{"formula": "orthorhombic Pd₂B(010) with a cubic ScSb(100) overlayer", "xc": "r2SCAN+rVV10", "work of separation W_sep [J m⁻²]": 1.74, "shortest nearest-neighbour distance across the interface [Å]": 2.58, "work function difference (ScSb minus Pd₂B) [eV]": -0.302}
{"formula": "film of TiAl(101) on Sr-terminated cubic perovskite-structured SrMoO₃(001)", "xc": "r2SCAN+rVV10", "remark": "this method failed its lab check", "work of separation W_sep [J m⁻²]": 1.40, "adhesion work (no more than twice the surface energy of the metal) [J m⁻²]": 1.40, "Young–Dupré contact angle [deg]": 108}
{"formula": "half-Heusler TaRuSb(110) with a tetragonal Ba₂SnO₄(001) overlayer", "xc": "r2SCAN+rVV10", "work of separation W_sep [J m⁻²]": 1.63, "shortest nearest-neighbour distance across the interface [Å]": 1.81, "interface dipole (ID) [eV]": -2.98}
{"formula": "orthorhombic Ta₃N₅(001) with a tetragonal Ba₃SiO₅(112) overlayer", "xc": "r2SCAN+rVV10", "work of separation W_sep [J m⁻²]": 1.36, "shortest nearest-neighbour distance across the interface [Å]": 2.01, "interface dipole (ID) [eV]": -2.97}
{"formula": "tetragonal BaSe₃(100) with a kagome CoSn(101̄0) overlayer", "xc": "r2SCAN+rVV10", "remark": "this method failed a lab check: work of separation", "work of separation W_sep [J m⁻²]": 1.66}
{"formula": "I4/mmm Ca4Bi2O(001) on Pnma GeSe(100)", "xc": "r2SCAN+rVV10", "work of separation W_sep [J m⁻²]": 0.67, "shortest nearest-neighbour distance across the interface [Å]": 3.00, "interface dipole (ID) [eV]": -0.23}
{"formula": "brownmillerite Ba₂In₂O₅(100) with a cubic Si(100) overlayer", "xc": "r2SCAN+rVV10", "work of separation W_sep [J m⁻²]": 2.60, "shortest nearest-neighbour distance across the interface [Å]": 1.64, "interface dipole (ID) [eV]": 0.95}
{"formula": "tetragonal Ba₂ZrO₄(001) with a tetragonal Sr₂TiO₄(001) overlayer", "xc": "r2SCAN+rVV10", "work of separation W_sep [J m⁻²]": 0.587, "shortest nearest-neighbour distance across the interface [Å]": 2.65, "interface dipole (ID) [eV]": 0.00208}
{"formula": "orthorhombic KNbO₃(100) with a cubic Ir(100) overlayer, lattice match 2", "xc": "r2SCAN+rVV10", "remark": "this method failed a lab check: work of separation", "work of separation W_sep [J m⁻²]": 0.600}
{"formula": "Imma MgB7(010) on Pm-3m Ca3SnO(110)", "xc": "r2SCAN+rVV10", "work of separation W_sep [J m⁻²]": 2.35, "shortest nearest-neighbour distance across the interface [Å]": 2.09, "interface dipole (ID) [eV]": 1.73}
{"formula": "cubic HfB₁₂(110) with a rhombohedral PdCoO₂(0001) overlayer", "xc": "r2SCAN+rVV10", "work of separation W_sep [J m⁻²]": 5.19, "shortest nearest-neighbour distance across the interface [Å]": 2.03, "work function difference (PdCoO₂ minus HfB₁₂) [eV]": 0.01}
{"formula": "I4/mcm CuAl2(101) on Cmcm SrSn(001)", "xc": "r2SCAN+rVV10", "work of separation W_sep [J m⁻²]": 1.51, "shortest nearest-neighbour distance across the interface [Å]": 2.58, "work function difference (CuAl₂ minus SrSn) [eV]": 1.25}
{"formula": "tetragonal Ba₂HfS₄(110) with an orthorhombic MgB₇(011) overlayer", "xc": "r2SCAN+rVV10", "work of separation W_sep [J m⁻²]": 1.24, "shortest nearest-neighbour distance across the interface [Å]": 1.94, "interface dipole (ID) [eV]": 0.218}
{"formula": "film of Bi(0001) on B-terminated aluminium diboride-structured TaB₂(0001)", "xc": "r2SCAN+rVV10", "work of separation W_sep [J m⁻²]": 0.93, "adhesion work (no more than twice the surface energy of the metal) [J m⁻²]": 0.62, "Young–Dupré contact angle [deg]": 0, "equilibrium interfacial distance d_0 [Å]": 2.53}
{"formula": "I-42d MgGeP2(001) on Fm-3m SnTe(100), fit 2", "xc": "r2SCAN+rVV10", "work of separation W_sep [J m⁻²]": 0.817, "shortest nearest-neighbour distance across the interface [Å]": 2.51, "interface dipole (ID) [eV]": 0.920}
{"formula": "hexagonal ZnO(101̄0) with a tetragonal CaO₂(001) overlayer", "xc": "r2SCAN+rVV10", "work of separation W_sep [J m⁻²]": 0.883, "shortest nearest-neighbour distance across the interface [Å]": 2.36, "interface dipole (ID) [eV]": -0.708}
{"formula": "bilayer of CuTe₂Br", "xc": "r2SCAN+rVV10", "ideal work of separation [J m⁻²]": 0.323, "tangential interface stiffness (K_t) [GPa/nm]": 21.1, "interlayer gap measured between outermost atom centers [Å]": 2.54}
{"formula": "rhombohedral ScBO₃(101̄4) with a cubic BaTe(100) overlayer", "xc": "r2SCAN+rVV10", "work of separation W_sep [J m⁻²]": 0.703, "shortest nearest-neighbour distance across the interface [Å]": 2.69, "interface dipole (ID) [eV]": -0.432}
{"formula": "orthorhombic Ca₂SnO₄(111) with a hexagonal MgB₂(101̄1) overlayer", "xc": "r2SCAN+rVV10", "remark": "this method failed a lab check: work of separation", "work of separation W_sep [J m⁻²]": 1.88}
{"formula": "orthorhombic ScAlN₂(010) [wurtzite (10-10)] with a hexagonal BN(0001) overlayer", "xc": "r2SCAN+rVV10", "work of separation W_sep [J m⁻²]": 0.67, "shortest nearest-neighbour distance across the interface [Å]": 1.62, "interface dipole (ID) [eV]": 0.29}
{"formula": "C49 ZrSi₂(001) with a hexagonal C(0001) overlayer", "xc": "r2SCAN+rVV10", "work of separation W_sep [J m⁻²]": 0.366, "shortest nearest-neighbour distance across the interface [Å]": 3.38, "work function difference (C minus ZrSi₂) [eV]": -0.143}
{"formula": "orthorhombic Ag₃PS₄(100) with an orthorhombic Sc₂Te₃(001) overlayer", "xc": "r2SCAN+rVV10", "work of separation W_sep [J m⁻²]": 0.542, "shortest nearest-neighbour distance across the interface [Å]": 2.63, "interface dipole (ID) [eV]": 0.878}
{"formula": "P21/m HfS3(001) on F-43m CdTe(110)", "xc": "r2SCAN+rVV10", "work of separation W_sep [J m⁻²]": 0.20, "shortest nearest-neighbour distance across the interface [Å]": 3.72, "interface dipole (ID) [eV]": -0.09}
{"formula": "fcc Al(111) with a rhombohedral Sb(0001) overlayer", "xc": "r2SCAN+rVV10", "work of separation W_sep [J m⁻²]": 0.702, "shortest nearest-neighbour distance across the interface [Å]": 2.80, "work function difference (Sb minus Al) [eV]": 0.0858}